{"compound": "monoclinic Bi2(SeO3)2(SeO4)", "space_group": "C2/c", "system": "Te_Se center", "method": "the study of a defect (r²SCAN, along one configuration coordinate)", "width of the defect's emission band at half its height, at 300 K [eV]": 0.65, "defect's Huang-Rhys factor": 18.3}